Simulation summary

formula; space group; system; theory; result
Pt2HfO6; P-31m; -; hybrid DFT (HSE06); calculated minimum vertical gap between the valence and conduction bands 3.41 eV
MgNbZnIn; Pmmm; -; DFT (r2SCAN); avg. Im ε_inter for λ from 800 to 2500 nm 14
CsLiP2O6; Fdd2; -; DFT (r2SCAN); "average Bader volume of Cs 36.5 Å^3; average Bader volume of Li 3.1 Å^3; average Bader volume of P 2.9 Å^3; average Bader volume of O 17.7 Å^3"
tetragonal LaOF; P4/nmm; n-type carriers; r²SCAN with spin–orbit coupling; "absolute Seebeck coefficient S(T = 600 K) at doping level N = 1e+18 cm⁻³ -842 μV/K; absolute Seebeck coefficient S(T = 600 K) at doping level N = 1e+19 cm⁻³ -644 μV/K; absolute Seebeck coefficient S(T = 600 K) at doping level N = 1e+20 cm⁻³ -445 μV/K; absolute Seebeck coefficient S(T = 600 K) at doping level N = 1e+21 cm⁻³ -249 μV/K"
RuB₂; Pmmn; -; DFT (r2SCAN); "rms atomic displacement of ruthenium per Cartesian direction at 0 K 0.029 Å; rms atomic displacement of boron per Cartesian direction at 0 K 0.053 Å"
Rb₂LiNbS₄; Fddd; -; r²SCAN+rVV10; "energy above hull (E_hull) 28 meV per atom; cohesive energy 4.21 eV/atom; density 2.91 g/cc"
Sr6MnIn(BO3)6; P-1; -; r²SCAN+U; J_s 0.12 T
Sb₆O₇(SO₄)₂; Ccc2; -; DFT (r2SCAN); calculated minimum vertical band gap in the presence of SOC 3.83 eV